DFT results

Crystal & Space group & Case & Functional & Remark & Result & observed \\
\hline
gallium niobate (GaNbO4) & C2/m, #12 & +4.5% biaxial strain in the (001) plane, other dimensions held & DFT-r2SCAN & doubtful & direction-averaged hole mass m_h (harmonic mean) 3.956 m0 & - \\
bromine (Br) & C2/m, #12 & - & r²SCAN-L & doubtful & direction-averaged hole mass m_h (harmonic mean) 0.570 m0 & - \\
hübnerite (manganese tungstate) & - & - & WC & - & direction-averaged hole mass m_h (harmonic mean) 0.882 m0; largest atomic spin magnetic moment 4.378 μB & ordered moment = 4.42 μB (for Mn) \\
Li2BiSbO4 & P2/m, #10 & - & r²SCAN+D3(BJ) & - & direction-averaged hole mass m_h (harmonic mean) 1.110 m0 & - \\
Pb2Zn3Se3Te2 & R3m, #160 & - & vdW-DF3-opt2 & - & direction-averaged hole mass m_h (harmonic mean) 0.321 m0 & - \\
InGaSSe & R3m & - & optB88-vdW & - & direction-averaged hole mass m_h (harmonic mean) 0.230 m0 & - \\
LiLa2FeO6 & R-3, #148 & +0.75% uniaxial strain along [0001] & DFT-PBEsol & not the ground state; doubtful & direction-averaged hole mass m_h (harmonic mean) 1.261 m0 & - \\
C2H5N3O3 & Cc, #9 & at 2 GPa & HSE06+D3(BJ) & doubtful & direction-averaged hole mass m_h (harmonic mean) 3.458 m0 & - \\
BaSbAsO6 & P312, #149 & - & DFT-r2SCAN & doubtful & direction-averaged hole mass m_h (harmonic mean) 3.088 m0 & - \\
ordered AlP0.2Sb0.8 & I-4, #82 & - & DFT-PBEsol & - & direction-averaged hole mass m_h (harmonic mean) 0.234 m0; modulus of rigidity (Hill average) 31.58 GPa; E_Hill 80.44 GPa; C11 94.94 GPa; C12 37.86 GPa & - \\
C4H8N2O3 & P2_1, #4 & - & vdW-DF3-opt1 & - & direction-averaged hole mass m_h (harmonic mean) 2.440 m0 & - \\
LiTaN2 & I-42d, #122 & - & MN12-L & - & direction-averaged hole mass m_h (harmonic mean) 1.487 m0 & - \\
CuGa3P2Se2 & P-4m2, #115 & - & WC & - & direction-averaged hole mass m_h (harmonic mean) 0.190 m0; modulus of rigidity (Hill average) 36.96 GPa; E_Hill 95.38 GPa; C11 132.0 GPa; C12 34.45 GPa & - \\
Ag2PbSnS2Se2 & C2, #5 & - & TPSS & - & direction-averaged hole mass m_h (harmonic mean) 0.522 m0 & - \\
cubic perovskite potassium zinc fluoride & - & +2.4% biaxial strain in the (110) plane, other dimensions held & DFT-PBEsol & doubtful & direction-averaged hole mass m_h (harmonic mean) 1.153 m0 & - \\
magnesium molybdate (MgMoO4) & Cmcm, #63 & - & SCAN & - & direction-averaged hole mass m_h (harmonic mean) 1.349 m0 & - \\
yttrium tantalate (YTaO4) & C2/m, #12 & - & r²SCAN+D3(BJ)-ATM & doubtful & direction-averaged hole mass m_h (harmonic mean) 8.776 m0 & - \\
CsK2Ag3C6 & C2/m, #12 & - & r²SCAN+rVV10 & - & direction-averaged hole mass m_h (harmonic mean) 0.991 m0 & - \\
carbon diselenide (CSe2) & Pnma, #62 & - & r²SCAN+D3(BJ) & - & direction-averaged hole mass m_h (harmonic mean) 1.145 m0 & - \\
ZrSi3C4 & R3m & - & r²SCAN+rVV10 & - & direction-averaged hole mass m_h (harmonic mean) 0.725 m0 & - \\
BaPbS2 & Pm & - & DFT-PBEsol & - & direction-averaged hole mass m_h (harmonic mean) 0.367 m0; modulus of rigidity (Hill average) 16.53 GPa; E_Hill 43.37 GPa; Voigt-Reuss-Hill Poisson ratio ν_VRH 0.312; polycrystalline longitudinal sound velocity 3.233 km/s & - \\
SrO2 & C2/c & +0.75% shear strain between [010] and [001] & vdW-DF-cx & doubtful: the differences between the cells may be largely numerical noise or rounding & direction-averaged hole mass m_h (harmonic mean) 1.742 m0 & - \\
NaHCl2 & Pnnm, #58 & +3% uniaxial strain along [010] & DFT (LDA) & doubtful & direction-averaged hole mass m_h (harmonic mean) 1.367 m0 & - \\
NaBaLaBr6 & P3, #143 & -0.5% biaxial strain in the (0001) plane & DFT-r2SCAN & doubtful & direction-averaged hole mass m_h (harmonic mean) 0.905 m0 & - \\
W2MoS5Te & P3m1, #156 & - & r²SCAN+D3(BJ) & - & direction-averaged hole mass m_h (harmonic mean) 0.979 m0 & - \\
scheelite-type yttrium orthovanadate & - & -1.5% uniaxial strain along [001] & TM & doubtful & direction-averaged hole mass m_h (harmonic mean) 2.277 m0 & - \\
Sb4O2S2TeSe & Cm, #8 & - & BEEF-vdW & - & direction-averaged hole mass m_h (harmonic mean) 0.645 m0; mixing energy relative to Sb2OSSe and Sb2OSTe in the C2/m structure 2.068 meV/atom & - \\
SnSi2Ge2O9 & C2, #5 & - & DFT-HSE06 & doubtful & direction-averaged hole mass m_h (harmonic mean) 3.162 m0 & - \\
YScGa2O6 & P-3 & - & DFT-PBEsol & - & direction-averaged hole mass m_h (harmonic mean) 1.703 m0 & - \\
MgZn2Se3 & P3m1, #156 & - & DFT (LDA) & - & direction-averaged hole mass m_h (harmonic mean) 0.273 m0; modulus of rigidity (Hill average) 23.51 GPa; E_Hill 62.86 GPa; C11 102.9 GPa; C12 47.14 GPa & - \\
GaNF & C2/m, #12 & - & optB86b-vdW & doubtful & direction-averaged hole mass m_h (harmonic mean) 2.479 m0 & - \\
Al2Sc3Ga2N7 & I4mm, #107 & - & DFT-PBEsol & doubtful: the gap is so narrow that the bands may be inverted & direction-averaged hole mass m_h (harmonic mean) 0.327 m0 & - \\